DFT results

crystal, case, theory, remark, transition level above valence band (+2/+1) [eV], transition level below conduction band (+2/+1) [eV], transition level above valence band (+1/0) [eV], transition level below conduction band (+1/0) [eV], transition level above valence band (0/-1) [eV], transition level below conduction band (0/-1) [eV]
Si₄₂.₈₆N₅₇.₁₄ glass, "W atom occupying a Si site, site-averaged", HSE06, this method failed its lab check in oxides; a learned potential made the glass, 0.89, 3.32, 1.96, 2.25, 2.66, 1.55